First-principles data

[DFT-r2SCAN] Sr5P2O2 [Pbcm]: unit cell volume = 1871 Å³, number of formula units Z = 8
[DFT-r2SCAN] Zr2Al [I4/mcm]: volume of the unit cell = 252.2 Å³, number of formula units Z = 4
[DFT-HSE06] KTmMo2O8 [Pbcn]: unit cell volume (48 atoms) = 747.4 Å³
[DFT-PBEsol] L12 Ni3Ge: volume of the conventional unit cell (4 atoms) = 43.80 Å³
[DFT-r2SCAN] Ni2O2F [P-1]: unit cell volume (Z = 2) = 97.20 Å³, volume per atom = 9.720 Å³
[PET-OMat-S (machine-learned potential)] Zn5CdW2N8 [P1]: unit cell volume = 209.5 Å³, number of formula units Z = 1, volume per atom = 13.09 Å³
[DFT-r2SCAN] Ta3Pb [I-42m]: unit-cell volume = 641.2 Å³, number of formula units Z = 8, volume per atom = 20.04 Å³
[DFT-r2SCAN] Mg3Ga [Pm-3m]: unit cell volume (Z = 1) = 80.40 Å³
[DFT-r2SCAN] Sr4SnO5 [P2_1/c]: cell volume (Z = 8) = 1450 Å³
[r²SCAN+U] NaAg3Bi2Ni4V6O24 [I212121]: unit cell volume (Z = 4) = 1934 Å³
[DFT-PBEsol] Ag3AuSe2 [R32]: cell volume (hexagonal axes, Z = 3) = 383.3 Å³, volume per atom = 21.29 Å³
[SevenNet-l3i5 (machine-learned potential)] Pt3Ni [R-3m]: conventional cell volume (hexagonal axes, Z = 3) = 174.1 Å³, volume per atom = 14.51 Å³
[PET-OMat-S (machine-learned potential)] IrPt2NiSi4 [Pm]: conventional cell volume = 115.0 Å³, number of atoms in the cell = 8, volume per atom = 14.38 Å³
[r²SCAN+rVV10] SrGeSe2 [Pmc2_1]: unit cell volume (Z = 2) = 206.5 Å³, volume per atom = 25.81 Å³
[SevenNet-0 (machine-learned potential)] RbAu5 [P6/mmm]: unit cell volume (Z = 1) = 138.9 Å³
[DFT-PBEsol] MnNi7 [Fm-3m]: unit cell volume (Z = 4) = 339.8 Å³